Simulation summary

* CaCu$_{8}$Sb$_{4}$ in I4/m: r2SCAN meta-GGA magnitude of the Sb quadrupole coupling constant 74.4 MHz, highest-frequency Sb NQR line 22.2 MHz
* HfZr$_{2}$Sb$_{3}$ in Cmcm: r2SCAN meta-GGA magnitude of the Zr quadrupole coupling constant 10.8 MHz, highest-frequency Zr NQR line 2.95 MHz
* Ti$_{3}$V$_{2}$P$_{3}$ in P6$_{3}$/mcm: r2SCAN meta-GGA magnitude of the V quadrupole coupling constant 2.65 MHz, highest-frequency V NQR line 0.568 MHz, P-site V$_{zz}$ 2.87 ×10²¹ V/m², EFG asymmetry parameter η at the P site 0.23
* TiVB$_{3}$ in Cmcm: r2SCAN meta-GGA magnitude of the V quadrupole coupling constant 3.04 MHz, highest-frequency V NQR line 0.582 MHz
* KNaBeF4 in P21/m: r2SCAN meta-GGA magnitude of the Na quadrupole coupling constant 2.40 MHz, highest-frequency Na NQR line 1.26 MHz, Be-site V$_{zz}$ 0.101 ×10²¹ V/m², EFG asymmetry parameter η at the Be site 0.39, magnitude of the Be quadrupole coupling constant 0.129 MHz, highest-frequency Be NQR line 0.066 MHz
* Sr2ZnRhO6 in P21/c: r2SCAN meta-GGA magnitude of the Zn quadrupole coupling constant 0.881 MHz, highest-frequency Zn NQR line 0.264 MHz, Rh-site V$_{zz}$ -0.38 ×10²¹ V/m², EFG asymmetry parameter η at the Rh site 0.91
* La$_{6}$Au$_{2}$ON in P2$_{1}$/c: r2SCAN+rVV10 magnitude of the N quadrupole coupling constant 0.227 MHz, highest-frequency N NQR line 0.225 MHz
* Sc$_{8}$CoZn$_{3}$ in P6$_{3}$mc: r2SCAN meta-GGA magnitude of the Zn quadrupole coupling constant 6.24 MHz, highest-frequency Zn NQR line 1.85 MHz